First-principles data

At the DFT-r2SCAN level, Bi2 In1 O5 (#62) shows a ⟨q_Bader⟩(Bi) of 2.08 e, a ⟨q_Bader⟩(In) of 1.94 e and a ⟨q_Bader⟩(O) of -1.22 e.